Calculated properties

formula & symmetry & method & m$_{e}$* [m_0] \\
\hline
monoclinic Hg$_{2}$Cd$_{4}$Se$_{2}$TeS$_{3}$ & C2 & r²SCAN+D3(BJ) & 0.07 \\
monoclinic WKF$_{5}$ & C2/c & r²SCAN+U & 49.00 \\